FeNi2 (I4/mmm)
functional: EAM (force field)
cell volume V: 62.88 Å³
number of atoms in the cell: 6
volume per atom: 10.48 Å³

Th3P4-type Hf3N4
functional: B3LYP
cell volume: 313.3 Å³
number of atoms in the cell: 28